RuBaK₂O₄ (#119) by r2SCAN shifted to the HSE06 gap -> calculated onset above band gap 0.13 eV, onset of direct absorption at 10 per μm 3.67 eV, direct absorption at 589 nm 6.3 per μm, efficiency of an ideal solar cell 0.5 μm thick by direct absorption 19.0 %